Calculated properties

compound & space group & theory & remark & Pugh ratio (K/G) & longitudinal acoustic velocity [km s⁻¹] & v_t [km s⁻¹] & average sound velocity [km s⁻¹] & T_Debye [K] & κ_min [W/(m·K)] \\
\hline
F6MgZn2 & P-31m, trigonal & r²SCAN & - & 2.33 & 6.09 & 3.18 & 3.56 & 475 & 1.4 \\
CdSnYb & P-62m, hexagonal & r²SCAN & metallic, and in good metals electrons carry most of the heat & 1.71 & 3.29 & 1.88 & 2.09 & 211 & 0.45 \\
AgAl2Co & P4/mmm, tetragonal & r²SCAN & metallic, and in good metals electrons carry most of the heat & 1.99 & 5.81 & 3.19 & 3.55 & 441 & 1.2 \\
CSb3Ti5 & P6_3/mcm, hexagonal & r²SCAN & metallic, and in good metals electrons carry most of the heat & 1.83 & 5.46 & 3.07 & 3.42 & 397 & 0.98 \\
Al3MnRh4 & Pmmm, orthorhombic & r²SCAN & metallic, and in good metals electrons carry most of the heat & 1.81 & 6.46 & 3.64 & 4.05 & 508 & 1.4 \\
CuGaGeZr & P4/nmm, tetragonal & r²SCAN & metallic, and in good metals electrons carry most of the heat & 1.69 & 5.32 & 3.06 & 3.40 & 397 & 0.98 \\
MgAl2Si6O16 & P1 & r²SCAN & - & 1.21 & 5.86 & 3.67 & 4.05 & 502 & 1.3 \\
In3Se3Te & R-3, rhombohedral & r²SCAN+rVV10 & metallic, and in good metals electrons carry most of the heat & 2.09 & 3.04 & 1.64 & 1.83 & 176 & 0.37 \\